First-principles data

SnZn2SeSCl4 in Pmm2 by r2SCAN+rVV10 -> unit cell volume (9 atoms) 227.1 Å³, volume per atom 25.23 Å³
RbZnP (rubidium zinc phosphide) in P6_3/mmc by DFT-PBEsol -> unit cell volume (Z = 2) 153.0 Å³
Li2ScNbRh4 intermetallic in R-3m by DFT-PBE -> unit cell volume (hexagonal axes) 353.6 Å³, number of formula units Z 3
RhNi2Cu intermetallic in Cmmm by MACE-MPA-0 (machine-learned potential) -> unit cell volume (8 atoms) 97.40 Å³
AlAg intermetallic in R-3m by EAM (force field) (remark: doubtful: it relaxed to a cell whose proportions differ from the given one's by over 8%) -> unit cell volume (hexagonal axes) 99.87 Å³, number of atoms in the cell 6, volume per atom 16.64 Å³
luzonite AlGa3As4 by GFN1-xTB (tight binding) -> unit cell volume (8 atoms) 187.2 Å³
Al3InBAs5 in R3m by DFT (LDA) -> unit cell volume (hexagonal axes, 30 atoms) 646.5 Å³
hafnium silicon telluride (HfSiTe) in P4/nmm by vdW-DF-cx -> unit cell volume (Z = 2) 127.3 Å³
Pb2SnS3 (lead tin sulfide) in Imm2 by PET-OMAD-S (machine-learned potential) -> unit cell volume 301.3 Å³, number of atoms in the cell 12
Mg3Pd4As (magnesium palladium arsenide) in C2/m by DFT-r2SCAN -> unit cell volume (Z = 2) 249.4 Å³, volume per atom 15.59 Å³
La4As2TeS in Imma by DFT-r2SCAN -> unit cell volume 956.5 Å³, number of formula units Z 4
Al3As2Sb in P3m1 by DFT-PBEsol -> unit cell volume (12 atoms) 299.5 Å³
Zn2In2S5 (zinc indium sulfide) in P6_3mc by r2SCAN+rVV10 -> unit cell volume (18 atoms) 392.0 Å³, volume per atom 21.78 Å³
Al2Fe3Si3O12 in Ia-3d by r2SCAN+U -> unit cell volume (Z = 8) 1534 Å³
Y2Fe3Ir intermetallic in R-3m by DFT-r2SCAN -> unit cell volume (hexagonal axes, Z = 3) 308.3 Å³
Hg2AgBS4 in Pmn2_1 by DFT-r2SCAN -> unit cell volume (Z = 2) 332.8 Å³
K2MnI5 in I4mm by DFT-HSE06 -> unit cell volume 711.9 Å³, number of atoms in the cell 16
Cd4MgS3Te2 in R3m by DFT-r2SCAN -> unit cell volume (hexagonal axes) 863.7 Å³, number of atoms in the cell 30
strontium titanium oxide (SrTiO3) in I4/m by DFT-PBEsol -> unit cell volume (40 atoms) 556.2 Å³, volume per atom 13.91 Å³
Sc2Ir3AgCd2 intermetallic in P4/mmm by DFT-r2SCAN -> unit cell volume 136.7 Å³, number of formula units Z 1, volume per atom 17.09 Å³
Mn2Ir intermetallic in Cmcm by DFT-r2SCAN -> unit cell volume (12 atoms) 165.8 Å³, volume per atom 13.82 Å³
PrNi4Cd in F-43m by DFT-r2SCAN -> unit cell volume 355.0 Å³, number of atoms in the cell 24, volume per atom 14.79 Å³
GeZrO4 in P-4m2 by DFT-PBE -> unit cell volume 66.90 Å³, number of formula units Z 1, volume per atom 11.15 Å³
BaAu2 intermetallic in P6/mmm by MACE-MPA-0 (machine-learned potential) -> unit cell volume 88.69 Å³, number of formula units Z 1